DFT results

Within rigid-ion Morse (force field), Li₄MgZnSiGeO₈ in Pm, No. 6 is found to have a conventional cell volume of 169.9 Å³ and a number of formula units Z of 1.
Within HSE06+D3, C18H14O2Se2 in P-1 is found to have a conventional cell volume (36 atoms) of 395.3 Å³.
Within PBE, LaGa₂ in P6/mmm, No. 191 is found to have a conventional cell volume of 72.36 Å³ and a number of formula units Z of 1.
Within MACE-MPA-0 (machine-learned potential), MnNi₂Ga in P4/mmm, No. 123 is found to have a conventional cell volume of 49.66 Å³ and a number of formula units Z of 1.
Within PBEsol, Ba₃TiS₄O in R3m, No. 160 is found to have a conventional cell volume (hexagonal axes) of 765.2 Å³ and a number of formula units Z of 3.
Co₂B in I4/mcm, No. 140 was studied in optB86b-vdW, where its conventional cell volume equals 102.8 Å³ and its number of formula units Z equals 4.
MnGeF₄ in R3̄m, No. 166 was studied in rVV10, where its conventional cell volume (hexagonal axes) equals 232.4 Å³, its number of atoms in the cell equals 18 and its volume per atom equals 12.91 Å³.
Ga₈Sb₅As₃ in I4̄m2, No. 119 was studied in r²SCAN, where its conventional cell volume (32 atoms) equals 848.0 Å³ and its volume per atom equals 26.50 Å³.
Within PBEsol, Sn₂Pb₃SSe₄ in Cm, No. 8 is found to have a conventional cell volume of 541.1 Å³ and a number of atoms in the cell of 20.
Within PET-MAD-S 1.6 (machine-learned potential), Y₄Se₅S in P1̄, No. 2 is found to have a conventional cell volume of 281.3 Å³ and a number of formula units Z of 1.
Within r2SCAN+rVV10, Cs2TiI4F2 in C2/m is found to have a conventional cell volume of 640.4 Å³ and a number of formula units Z of 2.
NiGa in P6/mmm was studied in r²SCAN, where its conventional cell volume equals 83.22 Å³ and its number of formula units Z equals 3.